[r2SCAN+rVV10] trigonal NaIn₄Bi₃ intermetallic [P-3m1, no. 164]: total magnetic moment per atom = 0.00 μB/atom
[DFT (r2SCAN)] tetragonal Al₂GeTe [I-42d, no. 122]: total magnetic moment per atom = 0.00 μB/atom
[DFT (r2SCAN)] triclinic BaCuP₂O₇ [P-1, no. 2]: total magnetic moment per atom = 0.00 μB/atom
[DFT (r2SCAN)] tetragonal calcium manganese iridium phosphide (Ca₂MnIr₄P₃) [P-4m2, no. 115]: total magnetic moment per atom = 0.00 μB/atom
[rMS-RPBEl] hexagonal Fe₄SnC₂Se [P-6m2, no. 187]: total magnetic moment per atom = 0.58 μB/atom
[DFT (r2SCAN)] tetragonal ScFe₂Sn intermetallic [I4/mmm, no. 139]: total magnetic moment per atom = 0.00 μB/atom
[r2SCAN+rVV10] monoclinic CTeO₅ [P2₁/c, no. 14]: total magnetic moment per atom = 0.00 μB/atom
[r2SCAN+U] KMnF3 [Imma]: total magnetic moment per atom = 0.00 μB/atom
[r2SCAN+rVV10] orthorhombic sodium plutonium cadmium antimonide (Na₂PuCdSb₂) [Pmc2₁, no. 26]: total magnetic moment per atom = 0.99 μB/atom
[DFT (r2SCAN)] tetragonal rhenium manganese aluminum silicide (ReMn₃Al₅Si₃) [P4mm, no. 99] (remark: the magnetic order is undecided): total magnetic moment per atom = 0.19 μB/atom
[r2SCAN+rVV10] rhombohedral silver rhodium chloride (Ag₆RhCl₁₂) [R-3, no. 148]: total magnetic moment per atom = 0.00 μB/atom
[r2SCAN+U+rVV10] ZnMn3O7 [R-3]: total magnetic moment per atom = 0.82 μB/atom
[r2SCAN+rVV10] trigonal MgIBr [P3m1, no. 156]: total magnetic moment per atom = 0.00 μB/atom
[DFT (r2SCAN)] monoclinic zirconium molybdenum nitride (Zr₃MoN₆) [P2₁, no. 4]: total magnetic moment per atom = 0.00 μB/atom
[r2SCAN+rVV10] Sb4TeSe5 [R3m]: total magnetic moment per atom = 0.00 μB/atom
[HSE12s] Co3Ni3Pt2 [Pmmm]: total magnetic moment per atom = 1.25 μB/atom
[r2SCAN+rVV10] orthorhombic KZr₂Se₃S [Cmcm, no. 63]: total magnetic moment per atom = 0.07 μB/atom
[DFT (r2SCAN)] monoclinic strontium lanthanum chromium oxide (SrLa₃Cr₄O₁₂) [Cm, no. 8]: total magnetic moment per atom = 0.00 μB/atom
[DFT (r2SCAN)] rhombohedral magnesium gold scandium oxide (MgAuScO₃) [R-3m, no. 166]: total magnetic moment per atom = 0.00 μB/atom
[hybrid DFT (HSE06)] AuInS2 [R-3m]: total magnetic moment per atom = 0.00 μB/atom
[DFT (r2SCAN)] hexagonal Nb₂Mn₃Ga intermetallic [P6₃/mmc, no. 194]: total magnetic moment per atom = 0.00 μB/atom
[r2SCAN+U] triclinic Rb₂Ni(H₂P₂O₇)₂·2H₂O [P-1, no. 2]: total magnetic moment per atom = 0.06 μB/atom
[r2SCAN+rVV10] K3Ce3GeSe8 [R-3m]: total magnetic moment per atom = 0.07 μB/atom
[DFT (r2SCAN)] cubic manganese cobalt nitride (MnCo₃N) [Pm-3m, no. 221]: total magnetic moment per atom = 1.69 μB/atom